DFT-PBE gives Ce3GaBr3 (space group #221) a unit cell volume (Z = 1) of 218.8 Å³. r2SCAN+rVV10 gives Cd2Cl3 (space group #12) a unit cell volume (20 atoms) of 554.6 Å³. DFT (r2SCAN) predicts that LiTlSe (space group #62) has a unit cell volume (12 atoms) of 283.4 Å³ and a volume per atom of 23.62 Å³. DFT (r2SCAN) predicts that Ta2SiC (space group #194) has a unit cell volume (Z = 2) of 109.7 Å³. DFT (r2SCAN) gives NiIrSi2 (space group #25) a unit cell volume (4 atoms) of 49.88 Å³. PET-OMAD-S (machine-learned potential) predicts that ordered Hg0.25Zn0.75Te0.5S0.5 (space group #8) has a unit cell volume (16 atoms) of 397.6 Å³ and a volume per atom of 24.85 Å³. hybrid DFT (HSE06) gives TiWZn4 (space group P4/mmm) a unit cell volume of 89.09 Å³ and a number of atoms in the cell of 6. DFT-PBE gives zincblende boron monophosphide (space group #216) a unit cell volume of 93.98 Å³ and a number of formula units Z of 4. DFT (r2SCAN) gives defect chalcopyrite zinc selenogallate a unit cell volume (14 atoms) of 338.9 Å³. DFT-PBE gives Ti3NiB2 (space group #38) a unit cell volume of 139.8 Å³ and a number of formula units Z of 2. r2SCAN+U gives NiPdPt2O6 (space group #65) a unit cell volume (20 atoms) of 221.8 Å³. DFT (r2SCAN) predicts that K2MgZnAu2Se4 (space group #21) has a unit cell volume of 540.9 Å³, a number of formula units Z of 2 and a volume per atom of 27.04 Å³. hybrid DFT (HSE06) gives NbInSn (space group #63) a unit cell volume of 246.7 Å³, a number of atoms in the cell of 12 and a volume per atom of 20.56 Å³. DFT-PBE predicts that nitrate of potash (KNO3) (space group #56) has a unit cell volume (Z = 4) of 308.0 Å³. PET-OMAD-S (machine-learned potential) predicts that HfTi2O (space group #65) has a unit cell volume (Z = 2) of 113.1 Å³. r2SCAN+rVV10 predicts that Zr5S9F2 (space group #12) has a unit cell volume (32 atoms) of 748.5 Å³. DFT-PBEsol predicts that Sn2Mo3Ge5 (space group #119) has a unit cell volume (20 atoms) of 459.5 Å³. PET-OMAD-S (machine-learned potential) gives Ga6AsBi5 (space group #146) a unit cell volume (hexagonal axes) of 1078 Å³, a number of atoms in the cell of 36 and a volume per atom of 29.95 Å³. r2SCAN+rVV10 predicts that RbZnScTe3 (space group #63) has a unit cell volume (Z = 4) of 762.0 Å³ and a volume per atom of 31.75 Å³. mBEEF gives ordered CdS0.25Se0.5Te0.25 (space group #115) a unit cell volume of 238.6 Å³, a number of atoms in the cell of 8 and a volume per atom of 29.83 Å³. DFT-PBEsol gives RbNaTlBi (space group #160) a unit cell volume (hexagonal axes, Z = 3) of 453.4 Å³. rev-vdW-DF2 predicts that ordered Bi2S0.5TeSe1.5 (space group #8) has a unit cell volume (20 atoms) of 607.2 Å³ and a volume per atom of 30.36 Å³. DFT-PBEsol predicts that La2AlSi2 (space group #71) has a unit cell volume of 226.8 Å³ and a number of formula units Z of 2. WC predicts that FeGa2Si (space group #194) has a unit cell volume of 108.9 Å³ and a number of atoms in the cell of 8.